Calculated properties

PET-OMAD-S (machine-learned potential) predicts that Li4SnO4 [I4/m] has a unit-cell volume of 200.2 Å³ and a number of atoms in the cell of 18.
rev-vdW-DF2 gives CdSb2 [Pna21] a unit cell volume of 449.1 Å³ and a number of atoms in the cell of 12.
r²SCAN gives Al2Ti4N3 [P-3m1] a volume of the unit cell (9 atoms) of 107.5 Å³.
r²SCAN predicts that AsP [P3m1] has a cell volume of 50.60 Å³ and a number of formula units Z of 1.
HISS gives Y2FeNiGe4 [Amm2] a unit cell volume of 280.0 Å³ and a number of atoms in the cell of 16.
r²SCAN gives Sb6MoO12 [R-3] a volume of the conventional unit cell (hexagonal axes, 57 atoms) of 929.9 Å³.
HSEsol predicts that CaCd2PdPt [Cmcm] has a volume of the unit cell (Z = 4) of 420.3 Å³ and a volume per atom of 21.01 Å³.
r²SCAN predicts that TaMo4 [I4/m] has a unit-cell volume of 160.4 Å³, a number of atoms in the cell of 10 and a volume per atom of 16.04 Å³.